First-principles data

With r2SCAN meta-GGA, we obtain for Ca2MgO3 [Immm] a unit cell volume (Z = 2) of 149.0 Å³.
Calculations on Ag₂CoMnCl₆ [R3, rhombohedral] with r2SCAN+U yield a unit cell volume (hexagonal axes) of 648.9 Å³, a number of formula units Z of 3 and a volume per atom of 21.63 Å³.
Calculations on PbSiCSn [P3m1, trigonal] with HISS yield a unit cell volume of 89.08 Å³ and a number of atoms in the cell of 4.
Calculations on CaNi₂B₂ [Fddd, orthorhombic] with DFT (PBE) yield a unit cell volume of 503.2 Å³, a number of atoms in the cell of 40 and a volume per atom of 12.58 Å³.
Calculations on CdSiP2 [Pca21] with r2SCAN+rVV10 yield a unit cell volume (Z = 8) of 674.2 Å³ and a volume per atom of 21.07 Å³.
With PET-OMAD-S (machine-learned potential), we obtain for Pb₂Si₃Ge₅ [Imm2, orthorhombic] a unit cell volume (20 atoms) of 495.6 Å³ and a volume per atom of 24.78 Å³.
Calculations on InAl₂P₃ [Imm2, orthorhombic] with r2SCANh yield a unit cell volume of 263.9 Å³, a number of formula units Z of 2 and a volume per atom of 21.99 Å³.
With MACE-MPA-0 (machine-learned potential), we obtain for ZnIn2Se4 [Aem2] a unit cell volume (28 atoms) of 799.0 Å³ and a volume per atom of 28.53 Å³.